Calculated properties

| compound | symmetry | method | result |
|---|---|---|---|
| Sc4Te4Se | C2/m | r²SCAN | unit-cell volume (Z = 2) 476.6 Å³; volume per atom 26.48 Å³ |
| Ge7Sn | P3m1, No. 156 | LDA | unit-cell volume 188.8 Å³; number of formula units Z 1; volume per atom 23.60 Å³ |